DFT results

At the DFT-r2SCAN level, YIr2B2C (I4/mmm, #139) shows a distance to the convex hull of 61 meV atom⁻¹, a cohesion energy of 7.03 eV/atom, a total DOS at the Fermi energy of 0.31 per eV per atom, a Sommerfeld parameter γ from the bare DOS at EF of 4.32 mJ/(mol K²), a D_calc of 11.22 g/cc and a formation energy with SOC of -0.631 eV/atom.
At the DFT-r2SCAN level, Co2Rh2IrPt2 (C2/m, #12) shows a distance to the convex hull of 79 meV atom⁻¹, a cohesion energy of 5.56 eV/atom, a total DOS at the Fermi energy of 1.08 per eV per atom, a Sommerfeld parameter γ from the bare DOS at EF of 17.85 mJ/(mol K²), a D_calc of 15.74 g/cc and a formation energy with SOC of -0.014 eV/atom.